DFT results

[r2SCAN+rVV10] V2P4S13 (P-1): volume of the unit cell (Z = 2) = 885.0 Å³, volume per atom = 23.29 Å³
[r2SCAN] Ga5PAsSb3 (R3m): cell volume (hexagonal axes, 30 atoms) = 775.8 Å³, volume per atom = 25.86 Å³
[r2SCAN+rVV10] SnBi3 (R-3m): volume of the conventional unit cell (hexagonal axes) = 802.1 Å³, number of formula units Z = 6, volume per atom = 33.42 Å³
[PET-OMAD-S+D3(BJ) (machine-learned potential)] Sn3GeS4Se4 (P-3m1): cell volume V = 257.9 Å³, number of formula units Z = 1, volume per atom = 21.49 Å³
[r2SCAN] Sr5Au2Zn (I4/mcm): unit-cell volume (32 atoms) = 1104 Å³
[PET-OMAD-S (machine-learned potential)] InGe (I-4m2): conventional cell volume = 88.22 Å³, number of formula units Z = 2
[PET-OMAD-S+D3(BJ) (machine-learned potential)] SiBiSe3 (R-3): unit cell volume (hexagonal axes) = 743.5 Å³, number of atoms in the cell = 30
[r2SCAN] K2TeI2Br2 (Fmmm): cell volume = 1107 Å³, number of atoms in the cell = 28
[PBE] SrSnN2 (P4/nmm): volume of the conventional unit cell = 137.2 Å³, number of atoms in the cell = 8
[r2SCAN] CsMnCrSe2 (Cccm): unit-cell volume (Z = 4) = 531.6 Å³
[HSE12s+SOC] HfNb2N (P4/nmm): volume of the unit cell (Z = 2) = 119.9 Å³, volume per atom = 14.98 Å³
[PBEsol] Ti6RuGa2 (P-62m): unit cell volume (Z = 1) = 142.9 Å³, volume per atom = 15.88 Å³
[PBEsol] hexagonal dicobalt germanide: unit cell volume = 67.04 Å³, number of formula units Z = 2
[PET-OMAD-S (machine-learned potential)] SrZn2AsSb (P3m1): unit cell volume = 120.3 Å³, number of formula units Z = 1
[SevenNet-l3i5 (machine-learned potential)] Pb2TiTaO6 (P4/mmm): conventional cell volume = 132.4 Å³, number of atoms in the cell = 10
[MACE-MPA-0+D3(BJ) (machine-learned potential)] C2H7N3O2 (P-1): volume of the unit cell = 242.6 Å³, number of formula units Z = 2, volume per atom = 8.664 Å³